1. orthorhombic YCoO3: HSE06 (remark: with a line 82% as strong at 196 cm⁻¹) HSE06 Raman shift of the most intense line 227 1/cm